Calculated properties

At the DFT-PBE level, PtNiSi in F-43m (-1.5% biaxial strain in the (110) plane) shows a density of states N(E) averaged over approximately EF ± 0.2 eV of 0.487 states/eV per atom and a Fermi velocity averaged over the Fermi surface of 5.774 10⁵ m/s.